Q: What does DFT-r2SCAN give for Nb₃NiSi₂ (I4/mmm)?
A: The unit cell volume is 361.2 Å³, the number of atoms in the cell is 24 and the volume per atom is 15.05 Å³.

Q: What does PET-OMAD-S (machine-learned potential) give for InAuSb2 (P3m1)?
A: The unit cell volume (Z = 1) is 124.3 Å³.

Q: What does DFT-PBE give for La2MgAl3 (R-3m)?
A: The unit cell volume (hexagonal axes) is 425.0 Å³ and the number of atoms in the cell is 18.

Q: What does AM05 give for BaLa₂Co (P-3m1)?
A: The unit cell volume (4 atoms) is 135.4 Å³.

Task: estimate the DFT-PBEsol result for ZrSi2O6 (C222).
Answer: unit cell volume 307.1 Å³ and number of formula units Z 2

Task: estimate the DFT-r2SCAN result for La₅Zr₃N₈ (R-3m).
Answer: unit cell volume (hexagonal axes, 48 atoms) 746.9 Å³

Task: estimate the LAK result for Mn₂FeNi (Pmm2).
Answer: unit cell volume (Z = 1) 42.67 Å³

Task: estimate the DFT-r2SCAN result for Sc₂MgN (Pmmn).
Answer: unit cell volume 139.4 Å³ and number of atoms in the cell 8

Task: estimate the DFT-PBE result for Sr₂ZrNbO₆ (P4/m).
Answer: unit cell volume 139.5 Å³ and number of formula units Z 1

Q: What does DFT-r2SCAN give for BaTh2FeAs6 (P21/m)?
A: The unit cell volume (20 atoms) is 491.0 Å³.

Q: What does r2SCAN+D3(BJ) give for ordered Sb₂S₁.₅Te₁.₅ (C2/m)?
A: The unit cell volume (20 atoms) is 582.5 Å³.

Q: What does PET-OMAD-S (machine-learned potential) give for Na2O (P42/mnm)?
A: The unit cell volume is 99.63 Å³ and the number of formula units Z is 2.